{"formula": "rock-salt lanthanum monotelluride", "xc": "r²SCAN+rVV10", "cell volume [Å³]": 269.8, "number of atoms in the cell": 8}
{"formula": "CaMg2Sb2", "sg": "P-3m1", "xc": "PET-OMAD-S (machine-learned potential)", "cell volume (5 atoms) [Å³]": 138.4}
{"formula": "Ca2Rh3As", "sg": "R-3m", "xc": "GGA-PBEsol", "cell volume (hexagonal axes) [Å³]": 308.5, "number of formula units Z": 3, "volume per atom [Å³]": 17.14}
{"formula": "forsterite (Mg2SiO4)", "sg": "Pnma", "xc": "r²SCAN", "cell volume [Å³]": 289.2, "number of atoms in the cell": 28}
{"formula": "BaV2O6 (barium metavanadate)", "sg": "C2/m", "xc": "r²SCAN", "cell volume (18 atoms) [Å³]": 302.2}
{"formula": "Fe5Ga", "sg": "P4/mmm", "xc": "r²SCAN+rVV10", "cell volume [Å³]": 71.58, "number of atoms in the cell": 6, "volume per atom [Å³]": 11.93}
{"formula": "CsRbLiSb", "sg": "P21/m", "xc": "r²SCAN", "cell volume (8 atoms) [Å³]": 331.3, "volume per atom [Å³]": 41.42}
{"formula": "Bi4SSeTe4", "sg": "C2/m", "xc": "MACE-MPA-0+D3(BJ) (machine-learned potential)", "cell volume [Å³]": 630.1, "number of formula units Z": 2}